Simulation summary

Calculations on Mg3Te2Se (space group Cmc21) with r2SCAN+rVV10 yield a binding energy of a hydrogen-like donor of 57.3 meV, an orbital radius of a hydrogen-like donor of 17.5 Å and a static permittivity that screens a point charge of 7.2.